{"formula": "orthorhombic TcC5O5Br", "sg": "Pnma, no. 62", "xc": "r²SCAN+rVV10", "energy above hull (E_hull) [meV per atom]": 200, "cohesive energy E_c [eV per atom]": 5.86, "ρ [g/cc]": 2.67}
{"formula": "monoclinic Sc2GaN3", "sg": "C2/m, no. 12", "xc": "r2SCAN", "lowest zone-centre optic mode frequency (negative when imaginary) [1/cm]": -41.17}
{"formula": "monoclinic CuAgAl2Br8", "sg": "C2, no. 5", "xc": "PBEsol", "remark": "doubtful: it relaxed to a cell whose proportions differ from the given one's by over 8%", "ε_∞ (isotropic average)": 3.502, "polarization-averaged long-wavelength refractive index": 1.871}
{"formula": "Li4MnPd5", "sg": "P4/mmm", "xc": "PBEsol", "remark": "not the ground state", "lowest zone-centre optic mode frequency (negative when imaginary) [1/cm]": 54.00}
{"formula": "Cu4MnSe4", "sg": "I-42m", "xc": "HSE06", "largest on-site spin moment [μ_B]": 4.118}
{"formula": "Cr2ReO6", "sg": "P42/mnm", "xc": "r²SCAN+U", "Pugh ratio (K/G)": 1.97, "speed of sound (longitudinal) [km/s]": 7.58, "shear-wave speed c_s [km/s]": 4.17, "mean acoustic wave velocity [km/s]": 4.65, "Debye temperature (Θ_D) [K]": 637, "κ_L,min [W/(m·K)]": 1.9}
{"formula": "orthorhombic Ag2SbSeS2", "sg": "Cmc21, no. 36", "xc": "r²SCAN+rVV10", "volume-normalized absorption cross section of a small nanosphere in water (400–700 nm) [μm²/μm³]": 6.6, "volume-normalized absorption cross section of a small nanosphere in water (700–1350 nm) [μm²/μm³]": 4.5}
{"formula": "tetragonal HfSiS(001)/orthorhombic GeSe(001) stack", "xc": "r²SCAN+rVV10 with HSE06 band edges", "remark": "this method failed a lab check: a barrier's change between two metals on one substrate", "Schottky barrier to the conduction band [eV]": 0.665, "Schottky barrier to the valence band [eV]": 0.667}
{"formula": "CaPd3O4", "sg": "Pm-3n", "case": "(221) surface", "xc": "r2SCAN", "γ_surf [J m⁻²]": 1.62}
{"formula": "monoclinic ReGe2", "sg": "C2/m, no. 12", "xc": "r2SCAN", "Re 5d orbital occupancy per atom": 6.1, "rhenium 5d band centre (filled states only, Fermi level at zero) [eV]": -2.57, "Ge 4s orbital occupancy per atom": 1.4, "germanium 4s band centre (filled states only, Fermi level at zero) [eV]": -8.52, "Ge 4p orbital occupancy per atom": 2.6, "germanium 4p band centre (filled states only, Fermi level at zero) [eV]": -3.65}
{"formula": "Si", "case": "In substitutional next to Co in an interstitial position", "xc": "HSE06", "pairing energy (> 0 is attractive) for Fermi energy at the valence band edge [eV]": 0.39, "pairing energy (> 0 is attractive) for Fermi energy at mid-gap [eV]": 0.53, "pairing energy (> 0 is attractive) for Fermi energy at the conduction band edge [eV]": 0.47, "pairing energy (> 0 is attractive) for neutral defects [eV]": 1.48}
{"formula": "V3FeCo4", "sg": "I4/mmm", "xc": "MACE-MPA-0 (machine-learned potential)", "cell volume per atom [Å^3/atom]": 11.4}